{"formula": "Ag2MgGeSe4", "sg": "I-4", "xc": "r²SCAN+rVV10 and r²SCAN", "remark": "signs depend on the cell's orientation", "piezoelectric matrix element e14 (stress-charge form) [C m⁻²]": 0.43, "piezoelectric matrix element e15 (stress-charge form) [C m⁻²]": -0.06, "piezoelectric matrix element e31 (stress-charge form) [C m⁻²]": -0.03, "piezoelectric matrix element e36 (stress-charge form) [C m⁻²]": 0.12}
{"formula": "PuCuSr2S5", "sg": "#36", "xc": "r2SCAN meta-GGA", "principal component of the electric field gradient at the copper site [×10²¹ V/m²]": -5.39, "EFG asymmetry parameter η at the Cu site": 0.80, "abs(C_Q) for Cu [MHz]": 28.7, "maximum copper nuclear quadrupole resonance (NQR) frequency [MHz]": 15.8}
{"formula": "Pt4TiGa3Ge4", "sg": "P-43m", "xc": "HSE06 hybrid DFT", "theoretical E_g [eV]": 0.00}
{"formula": "Ag2NiMnO4", "sg": "P2/m", "xc": "r²SCAN+U", "magnetic polarization J [T]": 0.00, "ferromagnetic stabilization energy relative to the lowest competing magnetic order [meV per magnetic atom]": -24}